Calculated properties

Rb2PuTa3O12 (space group R-3m); r2SCAN+U; electrons per atom (filled shells, Ta 5d) 2.3; band centre from the valence band top (filled shells, Ta 5d) -3.48 eV; electrons per atom (filled shells, O 2p) 4.8; band centre from the valence band top (filled shells, O 2p) -2.22 eV
BaCo2Al5 (space group Immm); r²SCAN; electrons per atom (filled shells, Ba 5p) 5.9; band centre from the Fermi level (filled shells, Ba 5p) -13.17 eV; electrons per atom (filled shells, Co 3d) 8.1; band centre from the Fermi level (filled shells, Co 3d) -1.63 eV; electrons per atom (filled shells, Al 3p) 2.3; band centre from the Fermi level (filled shells, Al 3p) -2.96 eV
AgTa4S8 (space group Pm); r2SCAN+rVV10; electrons per atom (filled shells, Ag 4d) 9.8; band centre from the Fermi level (filled shells, Ag 4d) -4.06 eV; electrons per atom (filled shells, Ta 5d) 3.9; electrons per atom (filled shells, S 3p) 4.5; band centre from the Fermi level (filled shells, S 3p) -3.63 eV
GdNiSb$_{2}$ (space group P4/nmm); r²SCAN; electrons per atom (filled shells, Gd 5d) 2.3; band centre from the Fermi level (filled shells, Gd 5d) -2.86 eV; electrons per atom (filled shells, Gd 4f) 7.1; band centre from the Fermi level (filled shells, Gd 4f) -5.64 eV; electrons per atom (filled shells, Ni 3d) 9.0; band centre from the Fermi level (filled shells, Ni 3d) -1.82 eV
C$_{10}$H$_{11}$N$_{3}$O$_{2}$S (space group Cc); r2SCAN+rVV10; electrons per atom (filled shells, C 2p) 2.7; band centre from the valence band top (filled shells, C 2p) -5.41 eV; electrons per atom (filled shells, H 1s) 0.6; band centre from the valence band top (filled shells, H 1s) -6.20 eV; electrons per atom (filled shells, O 2p) 4.7; band centre from the valence band top (filled shells, O 2p) -3.65 eV
In$_{3}$Pt$_{12}$Sn (space group P4/mmm); r²SCAN; electrons per atom (filled shells, Sn 5s) 1.4; band centre from the Fermi level (filled shells, Sn 5s) -7.88 eV; electrons per atom (filled shells, Sn 5p) 2.5; band centre from the Fermi level (filled shells, Sn 5p) -5.20 eV
Ca$_{2}$Ru$_{2}$Zn$_{15}$ (space group R-3m); r²SCAN; electrons per atom (filled shells, Ru 4d) 7.9; band centre from the Fermi level (filled shells, Ru 4d) -2.22 eV; electrons per atom (filled shells, Zn 3d) 10; band centre from the Fermi level (filled shells, Zn 3d) -7.65 eV
C$_{15}$H$_{17}$ClO (space group P2$_{1}$); r2SCAN+rVV10; electrons per atom (filled shells, Cl 3p) 5.1; band centre from the valence band top (filled shells, Cl 3p) -3.21 eV
Pd$_{4}$PtSn (space group Cmmm); r²SCAN; electrons per atom (filled shells, Sn 5p) 2.4; band centre from the Fermi level (filled shells, Sn 5p) -4.59 eV
Ag$_{2}$Ba$_{5}$OPd (space group Cmc2$_{1}$); r²SCAN; electrons per atom (filled shells, Ba 5p) 5.9; band centre from the Fermi level (filled shells, Ba 5p) -14.20 eV; electrons per atom (filled shells, Pd 4d) 9.7; band centre from the Fermi level (filled shells, Pd 4d) -2.90 eV; electrons per atom (filled shells, Ag 4d) 9.9; band centre from the Fermi level (filled shells, Ag 4d) -4.85 eV
Ge$_{3}$InLa$_{2}$Rh$_{4}$ (space group P-4m2); r²SCAN; electrons per atom (filled shells, Ge 4p) 2.7; band centre from the Fermi level (filled shells, Ge 4p) -3.39 eV
C3H9AsN6O4 (space group P-1); r2SCAN+rVV10; electrons per atom (filled shells, As 4p) 1.2; band centre from the valence band top (filled shells, As 4p) -5.10 eV; electrons per atom (filled shells, O 2p) 5.0; band centre from the valence band top (filled shells, O 2p) -2.92 eV; electrons per atom (filled shells, N 2p) 4.0; band centre from the valence band top (filled shells, N 2p) -4.62 eV